DFT results

crystal	symmetry	theory	result
AlAsInSb	P3m1	SevenNet-0 (machine-learned potential)	cell volume V 119.6 Å³; number of atoms in the cell 4; volume per atom 29.91 Å³
Ga4AlAs2Sb3	P1	r2SCAN	cell volume V 263.4 Å³; number of formula units Z 1; volume per atom 26.34 Å³
Y2NiIn	P4/mmm	PBEsol	cell volume V 88.23 Å³; number of atoms in the cell 4
VZn3	Pm-3m	rSCAN	cell volume V 53.83 Å³; number of formula units Z 1